At the PET-OMAD-S (machine-learned potential) level, fluorite-type In2Au shows a unit cell volume (Z = 4) of 279.6 Å³ and a volume per atom of 23.30 Å³.
According to DFT (r2SCAN), Ca3PI3 (Pmm2) has a cell volume V (7 atoms) of 280.5 Å³.
According to SevenNet-l3i5 (machine-learned potential), BiSbO3 (Pna21) has a unit-cell volume of 383.4 Å³, a number of atoms in the cell of 20 and a volume per atom of 19.17 Å³.
At the r²SCAN+rVV10 level, GaRbSb2 (P42/ncm) shows a unit cell volume (Z = 4) of 564.8 Å³ and a volume per atom of 35.30 Å³.